Simulation summary

We ran DFT (r2SCAN) on Ho3Ir3Ga8 (Immm) and found that its interband ε2 (0.5 eV) is 57, its interband ε2 (0.75 eV) is 33, its interband ε2 (1 eV) is 34, its interband ε2 (1.25 eV) is 26, its interband ε2 (1.5 eV) is 19 and its interband ε2 (2 eV) is 20. When MnNiRhIn (F-43m) is calculated with DFT (r2SCAN), the interband ε2 (0.5 eV) is 31, the interband ε2 (0.75 eV) is 18, the interband ε2 (1 eV) is 14, the interband ε2 (1.25 eV) is 15, the interband ε2 (1.5 eV) is 17 and the interband ε2 (2 eV) is 14. We ran DFT (r2SCAN) on CaPt5P (P4/mmm) and found that its interband ε2 (0.5 eV) is 23, its interband ε2 (0.75 eV) is 23, its interband ε2 (1 eV) is 25, its interband ε2 (1.25 eV) is 28, its interband ε2 (1.5 eV) is 30 and its interband ε2 (2 eV) is 25. When Sc2Ni2Au (P4/mbm) is calculated with DFT (r2SCAN), the interband ε2 (0.5 eV) is 69, the interband ε2 (0.75 eV) is 45, the interband ε2 (1 eV) is 30, the interband ε2 (1.25 eV) is 29, the interband ε2 (1.5 eV) is 22 and the interband ε2 (2 eV) is 18. When YZrPd4Al2 (P-6m2) is calculated with DFT (r2SCAN), the interband ε2 (0.5 eV) is 86, the interband ε2 (0.75 eV) is 33, the interband ε2 (1 eV) is 19, the interband ε2 (1.25 eV) is 16, the interband ε2 (1.5 eV) is 11 and the interband ε2 (2 eV) is 8.9. We ran DFT (r2SCAN) on Sr2Pt4AuGe3 (P-4m2) and found that its interband ε2 (0.5 eV) is 67, its interband ε2 (0.75 eV) is 47, its interband ε2 (1 eV) is 28, its interband ε2 (1.25 eV) is 21, its interband ε2 (1.5 eV) is 17 and its interband ε2 (2 eV) is 11. When Mg2Ag8Au (C2/m) is calculated with DFT (r2SCAN), the interband ε2 (0.5 eV) is 112, the interband ε2 (0.75 eV) is 48, the interband ε2 (1 eV) is 18, the interband ε2 (1.25 eV) is 8.7, the interband ε2 (1.5 eV) is 5.1 and the interband ε2 (2 eV) is 2.7. We ran DFT (r2SCAN) on KCoOsP2 (I-4m2) and found that its interband ε2 (0.5 eV) is 12, its interband ε2 (0.75 eV) is 3.7, its interband ε2 (1 eV) is 4.7, its interband ε2 (1.25 eV) is 7.9, its interband ε2 (1.5 eV) is 10 and its interband ε2 (2 eV) is 14. When Sc2PtGa3 (P3m1) is calculated with DFT (r2SCAN), the interband ε2 (0.5 eV) is 31, the interband ε2 (0.75 eV) is 25, the interband ε2 (1 eV) is 19, the interband ε2 (1.25 eV) is 23, the interband ε2 (1.5 eV) is 22 and the interband ε2 (2 eV) is 23. We ran DFT (r2SCAN) on W3Rh5 (Cmmm) and found that its interband ε2 (0.5 eV) is 93, its interband ε2 (0.75 eV) is 70, its interband ε2 (1 eV) is 71, its interband ε2 (1.25 eV) is 64, its interband ε2 (1.5 eV) is 56 and its interband ε2 (2 eV) is 41. We ran DFT (r2SCAN) on Ta2Mo (Cmcm) and found that its interband ε2 (3 eV) is 19 and its interband ε2 (5 eV) is 17. We ran DFT (r2SCAN) on Sr2Au3 (R-3m) and found that its interband ε2 (3 eV) is 3.6 and its interband ε2 (5 eV) is 3.8. We ran DFT (r2SCAN) on alpha-U and found that its interband ε2 (3 eV) is 29 and its interband ε2 (5 eV) is 14. When Ag3In (Pmmn) is calculated with DFT (r2SCAN), the interband ε2 (0.5 eV) is 83, the interband ε2 (0.75 eV) is 34, the interband ε2 (1 eV) is 15, the interband ε2 (1.25 eV) is 7.8, the interband ε2 (1.5 eV) is 5.7 and the interband ε2 (2 eV) is 4.4. When Hf2Nb2Zn (I4/mmm) is calculated with DFT (r2SCAN), the interband ε2 (0.5 eV) is 52, the interband ε2 (0.75 eV) is 47, the interband ε2 (1 eV) is 32, the interband ε2 (1.25 eV) is 24, the interband ε2 (1.5 eV) is 22 and the interband ε2 (2 eV) is 23. We ran DFT (r2SCAN) on MnRuP (P-62m) and found that its interband ε2 (0.5 eV) is 11, its interband ε2 (0.75 eV) is 30, its interband ε2 (1 eV) is 23, its interband ε2 (1.25 eV) is 19, its interband ε2 (1.5 eV) is 18 and its interband ε2 (2 eV) is 21. We ran DFT (r2SCAN) on Ni4CuGa3 (P4/mmm) and found that its interband ε2 (3 eV) is 7.2 and its interband ε2 (5 eV) is 12. We ran DFT (r2SCAN) on Nb2Ga3Ge (C2/m) and found that its interband ε2 (3 eV) is 21 and its interband ε2 (5 eV) is 12. When HoCuSb2 (P4/nmm) is calculated with DFT (r2SCAN), the interband ε2 (3 eV) is 20 and the interband ε2 (5 eV) is 8.7. We ran DFT (r2SCAN) on Pd8In2As (P4/mmm) and found that its interband ε2 (0.5 eV) is 32, its interband ε2 (0.75 eV) is 34, its interband ε2 (1 eV) is 50, its interband ε2 (1.25 eV) is 54, its interband ε2 (1.5 eV) is 37 and its interband ε2 (2 eV) is 23. We ran DFT (r2SCAN) on Sc3Cu4Ge2Si2 (Immm) and found that its interband ε2 (0.5 eV) is 42, its interband ε2 (0.75 eV) is 21, its interband ε2 (1 eV) is 19, its interband ε2 (1.25 eV) is 18, its interband ε2 (1.5 eV) is 22 and its interband ε2 (2 eV) is 22. When La2Au3Ga4Al (P-4m2) is calculated with DFT (r2SCAN), the interband ε2 (3 eV) is 13 and the interband ε2 (5 eV) is 7.5. We ran DFT (r2SCAN) on Y2Co2IrB6 (Cmmm) and found that its interband ε2 (3 eV) is 13 and its interband ε2 (5 eV) is 6.6. When Y4RuPd2 (R-3m) is calculated with DFT (r2SCAN), the interband ε2 (0.5 eV) is 61, the interband ε2 (0.75 eV) is 54, the interband ε2 (1 eV) is 35, the interband ε2 (1.25 eV) is 22, the interband ε2 (1.5 eV) is 18 and the interband ε2 (2 eV) is 10.